First-principles data

Q: What does r2SCAN+rVV10 give for tetragonal CdCsP (P4/nmm)?
A: The Cd–P nearest-neighbor distance is 2.72 Å and the Cs–P nearest-neighbor distance is 3.54 Å.

Task: estimate the r²SCAN result for rhombohedral Sn2PbLi8 (R-3m).
Answer: NN Li–Li separation 2.80 Å, Li–Pb nearest-neighbor distance 2.81 Å and NN Sn–Sn separation 2.87 Å

Task: estimate the r2SCAN+rVV10 result for monoclinic NaBr·2H2O (P21/c).
Answer: O–H nearest-neighbor distance 0.97 Å, H–Br nearest-neighbor distance 2.33 Å and Na–O nearest-neighbor distance 2.35 Å

Q: What does r²SCAN give for monoclinic Cu6BaTe6Se (P2)?
A: The Cu–Se nearest-neighbor distance is 2.38 Å, the Cu–Te nearest-neighbor distance is 2.56 Å and the Ba–Cu nearest-neighbor distance is 3.60 Å.